Task: estimate the r²SCAN result for Zn as a dilute alloying solute in D019 Co3W (space group P63/mmc, #194) (remark: it replaces Co).
Answer: dissolution energy at saturation 0.52 eV and volume change 2.6 Å³ per solute atom

Q: What does r²SCAN give for Bi as a dilute alloying solute in Ti7Ga2O6 (space group C2/m, #12) (remark: it replaces Ga)?
A: The dissolution energy at saturation is 1.81 eV and the volume change is 9.1 Å³ per solute atom.